SbSeO (I4/mmm) by mBEEF -> volume per atom 19 A^3/atom
Ir on amorphous Al2O3 by r2SCAN (remark: a learned potential made the glass) -> work function of the separated electrode 5.19 eV, work of separation W_sep without relaxation 1.41 J/m2
farringtonite Mg3(PO4)2 (P21/c) by SCAN -> formation energy -2.9 eV/atom [experiment: formation enthalpy = -3.022 eV/atom]
intermetallic TaPtAl (F4̄3m), negative charge carriers (e⁻) by r2SCAN + SOC (remark: The undoped crystal's own electrons and holes change the coefficient by 10 μV/K or more up to 10¹⁹ per cm³ at 900 K, and the second set's often at heavier doping and lower temperature too. Those values hang on the gap, and on giving electrons and holes the same relaxation time. HSE06 gives these bands a gap of 1.12 eV) -> max. power factor/τ (T = 300 K) 7.1 ×10¹⁰ W/(m K² s), max. power factor/τ (T = 600 K) 19 ×10¹⁰ W/(m K² s), max. power factor/τ (T = 900 K) 33 ×10¹⁰ W/(m K² s)
Hg₃Se₂F₂ (I2₁3) by r2SCAN+rVV10 -> magnetization M 0.0 Bohr magnetons per atom
intermetallic BaCa₂MgZn₄ (R3̄m) by r2SCAN -> real part of the dielectric function at 633 nm -10, imaginary dielectric function ε_2(633 nm) 12
Cd2Zn3S3Se2 (R3m) by PET-MAD-S 1.6 (machine-learned potential) -> lowest Γ-point phonon frequency excluding acoustic modes (imaginary reported as negative) 27.02 cm^-1
C₈H₆Cu₂I₂N₂ (P2₁/c) by r2SCAN+rVV10 -> C–H nearest-neighbor distance 1.08 Å, C–N nearest-neighbor distance 1.32 Å, Cu–N nearest-neighbor distance 1.98 Å, Cu–I nearest-neighbor distance 2.59 Å
magnesium zinc oxide (Mg₂ZnO₃) (Ama2), neutral magnesium interstitial (Mgᵢ), 24-atom supercell, referenced to the pure elements by MACE-MPA-0 (machine-learned potential) -> defect formation enthalpy ΔH_f -0.9 eV
ZrNb6Cl18 (R-3) by r2SCAN+rVV10 -> ab-plane effective electron mass 6.8 m_e, m_e* along c 3.9 m_e
intermetallic ScCuZnAl (F4̄3m) by r2SCAN+rVV10 -> density of states within about 0.2 eV of the Fermi energy 0.265 states/eV per atom, average Fermi velocity 8.708 10⁵ m/s
intermetallic HgSnBi₂ (P4/mmm) by HSE06 -> calculated band gap E_g 0.0 eV